First-principles data

[LAK] Pb3SnTe4 (C2/m): unit cell volume = 590.1 Å³, number of atoms in the cell = 16
[DFT (LDA)] LaAuSn (P63/mmc): unit cell volume = 150.6 Å³, number of formula units Z = 2, volume per atom = 25.09 Å³
[DFT (r2SCAN)] InTiO (P1̄, triclinic): unit cell volume (Z = 16) = 723.4 Å³
[DFT (PBEsol)] MgCd₄Te₃S₂ (Cm, monoclinic): unit cell volume (20 atoms) = 595.2 Å³, volume per atom = 29.76 Å³
[PET-MAD (a learned potential that was trained on r2SCAN), at its own relaxed structure and not DFT's] Fe2P-type Pd₂Ge: unit cell volume (9 atoms) = 135.4 Å³
[CHGNet 0.3.0 (machine-learned potential)] Co₄AlIn₂Ge (Pmmm, orthorhombic): unit cell volume (Z = 1) = 108.5 Å³
[DFT (PBEsol)] In₄GaP₅ (R3m, rhombohedral): unit cell volume (hexagonal axes) = 730.1 Å³, number of formula units Z = 3
[DFT (PBEsol)] hcp cadmium: unit cell volume (2 atoms) = 42.22 Å³
[DFT (PBEsol)] Co₂NiGe (P4/mmm, tetragonal) (remark: doubtful: it relaxed to a cell whose proportions differ from the given one's by over 8%): unit cell volume (4 atoms) = 43.54 Å³
[DFT (PBEsol)] Nb₄AsP₃ (C2, monoclinic): unit cell volume = 254.9 Å³, number of formula units Z = 2
[PET-OMat-S (machine-learned potential)] ScUCu₄Si₄ (Imma, orthorhombic): unit cell volume (Z = 4) = 612.8 Å³, volume per atom = 15.32 Å³
[DFT (PBEsol)] Mn₃CoPd₂ (P4/mmm, tetragonal): unit cell volume = 80.34 Å³, number of atoms in the cell = 6
[DFT (r2SCAN)] Na2PdH6 (Fm-3m): unit cell volume (Z = 4) = 383.8 Å³
[r2SCAN+rVV10] Sr₆Ga₂As₂Se₅ (R3̄m, rhombohedral): unit cell volume (hexagonal axes) = 1269 Å³, number of formula units Z = 3
[DFT (r2SCAN)] Hf₂NiGa₃ (Cm, monoclinic): unit cell volume = 193.4 Å³, number of formula units Z = 2
[DFT (PBEsol)] Ca₂TaSnO₆ (R3, rhombohedral): unit cell volume (hexagonal axes, 30 atoms) = 396.7 Å³